Calculated properties

## Sc<sub>3</sub>PdO (space group I4/mcm)
DFT (r2SCAN) results
cell volume (20 atoms): 327.4 Å³

## Mg<sub>2</sub>SnS<sub>4</sub> (space group Fd-3m)
DFT (r2SCAN) results
cell volume (Z = 8): 1184 Å³